Calculated properties

1. AgNiTe₂ [R3̄m, rhombohedral]: r²SCAN enthalpy of formation -0.09 eV per atom
2. Na₄Au₃Al [I4/mcm, tetragonal]: r²SCAN enthalpy of formation -0.34 eV per atom
3. RuCo4Cu4 [I4/mmm]: HSE (remark: doubtful: it includes the strain energy of another functional's geometry) enthalpy of formation 0.07 eV per atom
4. CuBe₂GaTe₄ [I4̄2m, tetragonal]: r²SCAN+rVV10 enthalpy of formation -0.37 eV per atom
5. HoAu₂ [I4/mmm, tetragonal]: BEEF-vdW enthalpy of formation -0.86 eV per atom
6. Mg₈B₅₆N [Pmm2, orthorhombic], no spin: r²SCAN enthalpy of formation -0.14 eV per atom
7. K₃Zn₂SnF₉ [P3̄m1, trigonal]: r²SCAN enthalpy of formation -2.72 eV per atom
8. Tl3VCl7 [Cm]: r²SCAN+U+rVV10 enthalpy of formation -1.18 eV per atom
9. NbMoSn₂S₈ [C2/m, monoclinic]: r²SCAN enthalpy of formation -0.64 eV per atom
10. KLi₅Bi₂ [P3m1, trigonal]: r²SCAN enthalpy of formation -0.58 eV per atom
11. Sc₄TiVPd₆ [C2/m, monoclinic]: r²SCAN+rVV10 (remark: doubtful) enthalpy of formation -0.72 eV per atom
12. Ta₃Fe₆GaSn₂ [Immm, orthorhombic]: r²SCAN enthalpy of formation -0.06 eV per atom